Simulation summary

When Ni7O8 [C2/m] is calculated with r2SCAN+U (remark: the magnetic order is undecided), the magnetic moment is 2.00 μB/formula unit.
When InIrCoTi [F-43m] is calculated with r²SCAN, the total spin moment is 0.00 μB/formula unit.
When NiBeCsF6 [Imma] is calculated with r²SCAN, the total spin moment is 0.00 μB/formula unit.
We ran r²SCAN on RbLuO2 [R-3m] and found that its total spin moment is 0.00 μB/formula unit.
We ran r2SCAN+rVV10 on MnYTe3 [P2_1/m] and found that its total magnetic moment is 4.01 μB per formula unit.
When TiGd2O5 [P2_1/c] is calculated with HSE06 (remark: the magnetic order is undecided), the total magnetic moment is 0.00 μB/formula unit.
We ran r²SCAN on Na3GeTe3 [P2_1/c] and found that its total magnetic moment is 0.00 μB per formula unit.
When LiVO3 [C2] is calculated with r2SCAN+U, the total magnetic moment is 0.00 μB per formula unit.
We ran TM on L12 Pt3Cr [Pm-3m] and found that its magnetic moment per formula unit is 2.78 μB.
We ran r2SCAN+rVV10 on Cu3CoHf3Si2 [P-62m] (remark: the magnetic order is undecided) and found that its total spin moment is 0.00 μB per formula unit.
When Sn2SrAs2 [R-3m] is calculated with rev-vdW-DF2, the magnetic moment is 0.00 μB per formula unit.
We ran TM on Pd2Mn [Pnma] and found that its net magnetic moment is 0.00 μB per formula unit.